{"compound": "AlSb2Ti6", "space_group": "P-62m, No. 189", "method": "DFT-r2SCAN", "5p-projected electron count per Sb site in the occupied bands": 3.9, "DOS-weighted average of E − E_F over occupied Sb 5p states [eV]": -3.63}
{"compound": "HgSeSn3Te3", "space_group": "Amm2, No. 38", "method": "DFT-PBEsol", "lowest Γ-point phonon frequency excluding acoustic modes (imaginary reported as negative) [cm^-1]": 26.78}